Calculated properties

Task: estimate the r2SCAN result for a (001)-oriented surface of AlMg₄Sc₃ in Immm, #71 (remark: on the ScMg side of (001), next to Mg and Sc).
Answer: H₂ dissociated-state energy with the fragments next to each other (r2SCAN meta-GGA) -2.32 eV